DFT results

| crystal | symmetry | functional | frequency of the softest zone-centre optic mode with a machine-learning interatomic potential (negative when imaginary) [cm-1] | ω<sub>max</sub>(Γ) (MLIP, no LO-TO splitting) [cm-1] | phonon ω<sub>min</sub> over cell-doubling q (ML potential, < 0 if imaginary) [cm-1] | frequency of the most unstable phonon mode with a machine-learned interatomic potential (negative, or 0 if all modes are stable) [cm-1] | phonon ω<sub>max</sub> (MLIP) [cm-1] | first moment of the normalised phonon DOS from a machine-learned potential [cm-1] |
|---|---|---|---|---|---|---|---|---|
| Ba<sub>3</sub>ZrO<sub>5</sub> | C2 | PET-MAD, harmonic, on a structure that the potential relaxed and DFT didn't | 57 | 653 | 32 | 0 | 749 | 236 |